DFT results

- IrBaB in No. 129, 193Ir Mössbauer spectroscopy: r2SCAN+rVV10 isomer shift at Ir nuclei with respect to a metallic Ir absorber 0.35 mm/s
- IrAg2KF8 in No. 10, 193Ir Mössbauer spectroscopy: r2SCAN isomer shift at Ir nuclei with respect to a metallic Ir absorber -1.48 mm/s
- Ir3Mg13 in No. 167, 193Ir Mössbauer spectroscopy: r2SCAN isomer shift at Ir nuclei with respect to a metallic Ir absorber 0.61 mm/s
- Al8IrLa2 in No. 123, 193Ir Mössbauer spectroscopy: r2SCAN isomer shift at Ir nuclei with respect to a metallic Ir absorber 0.57 mm/s
- Pt3IrB2 in No. 12, 193Ir Mössbauer spectroscopy: r2SCAN isomer shift at Ir nuclei with respect to a metallic Ir absorber -0.04 mm/s
- ZnIrNi2 in No. 65, 193Ir Mössbauer spectroscopy: r2SCAN isomer shift at Ir nuclei with respect to a metallic Ir absorber 0.70 mm/s
- IrLaRa2O6 in No. 225, 193Ir Mössbauer spectroscopy: r2SCAN isomer shift at Ir nuclei with respect to a metallic Ir absorber -0.02 mm/s, nuclear quadrupole splitting of Ir 0.00 mm/s
- In3Ir2Y3 in No. 189, 193Ir Mössbauer spectroscopy: r2SCAN isomer shift at Ir nuclei with respect to a metallic Ir absorber 1.44 mm/s